DFT results

PET-OMat-S (machine-learned potential) run on CaTiMnP2 in I-4m2 (remark: doubtful: it relaxed to a cell whose proportions differ from the given one's by over 8%) finished: unit cell volume (Z = 2) = 175.4 Å³, volume per atom = 17.54 Å³
PET-OMat-S (machine-learned potential) run on YAu3 in Pm-3m finished: unit cell volume = 82.85 Å³, number of formula units Z = 1
r2SCAN+rVV10 run on Li10AuN3 in P-6m2 finished: unit cell volume (14 atoms) = 175.3 Å³, volume per atom = 12.52 Å³
r2SCAN+rVV10 run on Ca2ReO5(CN) in P1 finished: unit cell volume = 160.3 Å³, number of formula units Z = 1, volume per atom = 16.03 Å³
DFT-PBE run on PbTi2SnO6 in R32 finished: unit cell volume (hexagonal axes) = 371.2 Å³, number of formula units Z = 3
r2SCAN+rVV10 run on YGa3Br6 in R3 finished: unit cell volume (hexagonal axes, 30 atoms) = 1000 Å³
PET-OMat-S (machine-learned potential) run on CaCdC2O6 in R-3 finished: unit cell volume (hexagonal axes) = 371.2 Å³, number of atoms in the cell = 30, volume per atom = 12.37 Å³
DFT-HSE06 run on Mg2ZrNi4Ge in P4/mmm finished: unit cell volume = 110.9 Å³, number of atoms in the cell = 8